Computed values

With hybrid DFT (HSE06), we obtain for a nitrogen atom occupying an oxygen lattice site in double perovskite WMgBa<sub>2</sub>O<sub>6</sub> (space group Fm-3m, No. 225) a (3+/2+) thermodynamic transition level above the valence band edge of 0.29 eV, a (3+/2+) thermodynamic transition level below the conduction band edge of 4.03 eV, a (2+/+) thermodynamic transition level above the valence band edge of 1.40 eV, a (2+/+) thermodynamic transition level below the conduction band edge of 2.92 eV, a (+/0) thermodynamic transition level above the valence band edge of 1.47 eV and a (+/0) thermodynamic transition level below the conduction band edge of 2.84 eV.